According to r2SCAN, BaAc2Si2O8 (R-3m) has a volume of the conventional unit cell (hexagonal axes, 39 atoms) of 545.2 Å³.

At the PBE level, intermetallic IrCuAl (Fmmm) shows a volume of the conventional unit cell (24 atoms) of 340.7 Å³.

According to HSE06, In2SnBr2I4 (C2/m) has a unit cell volume of 743.2 Å³ and a number of atoms in the cell of 18.

At the SevenNet-l3i5 (machine-learned potential) level, barium ruthenium aluminum oxide (Ba2RuAlO6) (Fm-3m) (remark: not the ground state) shows a volume of the unit cell of 511.2 Å³ and a number of atoms in the cell of 40.

According to r2SCAN, CaAu6Si2 (P4/mmm) has a unit-cell volume (Z = 1) of 165.2 Å³.

According to BLYP, Au (Fm-3m) has a unit cell volume of 79.20 Å³ and a number of atoms in the cell of 4.

At the r²SCAN+rVV10 level, Ba4N2HCl (P-3m1) shows a unit cell volume of 195.8 Å³, a number of formula units Z of 1 and a volume per atom of 24.47 Å³.

According to r2SCAN, intermetallic Lu2InGa (P4/mmm) has a volume of the unit cell (4 atoms) of 91.11 Å³.

At the r2SCAN level, yttrium silver carbide (Y2AgC) (P2_1/m) shows a unit cell volume of 169.4 Å³ and a number of atoms in the cell of 8.

At the PBE level, scandium indium nitride (ScInN2) (P4/nmm) shows a unit cell volume of 98.47 Å³ and a number of atoms in the cell of 8.

At the r2SCAN level, zinc gold fluoride (ZnAuF3) (P2_1/m) shows a unit-cell volume (Z = 2) of 138.7 Å³ and a volume per atom of 13.87 Å³.

According to r2SCAN, intermetallic Ti5Al6 (Cmmm) has a unit cell volume (22 atoms) of 357.2 Å³.

At the PBEsol level, strontium cadmium sulfide (Sr4CdS5) (I4/mmm) shows a unit cell volume of 506.1 Å³ and a number of atoms in the cell of 20.

According to LDA, barium bismuth selenide (Ba6Bi3Se2) (I4/mmm) has a conventional cell volume of 949.6 Å³ and a number of formula units Z of 2.

According to HSE03, lutetium gallium carbide (Lu3GaC) (Pm-3m) has a cell volume V of 105.4 Å³ and a number of formula units Z of 1.

According to PBEsol, MnP-type IrSi (Pnma) has a unit-cell volume (Z = 4) of 111.9 Å³ and a volume per atom of 13.99 Å³.

At the r2SCAN level, yttrium tin carbide (Y3SnC) (Pm-3m) shows a unit cell volume (5 atoms) of 116.7 Å³.

According to TM, Ta4C2SiGe (P-6m2) has a volume of the unit cell of 110.4 Å³ and a number of atoms in the cell of 8.

According to MACE-MPA-0+D3(BJ) (machine-learned potential), BaCa2Pb3S6 (C2/m) has a unit-cell volume of 624.7 Å³ and a number of atoms in the cell of 24.

At the r2SCAN level, intermetallic ZrBe2 (P6/mmm) shows a unit-cell volume of 40.95 Å³ and a number of formula units Z of 1.

According to SevenNet-0 (machine-learned potential), M'-YTaO4 (P2/c) has a cell volume V of 152.6 Å³ and a number of atoms in the cell of 12.

According to vdW-DF, C6H6N2OS2 (P2_1) has a unit cell volume of 417.6 Å³, a number of formula units Z of 2 and a volume per atom of 12.28 Å³.

At the r2SCAN level, K3RbGe2I8 (Amm2) shows a volume of the unit cell of 1231 Å³, a number of formula units Z of 2 and a volume per atom of 43.97 Å³.

According to PBEsol, calcium lanthanum hafnium oxide (CaLa2HfO6) (P-6m2) has a cell volume (Z = 1) of 157.5 Å³.